* Rb2SiF2Cl4 (C2/m): HSE mean distance d_avg of the 2 nearest atoms from the Si site 1.645 Å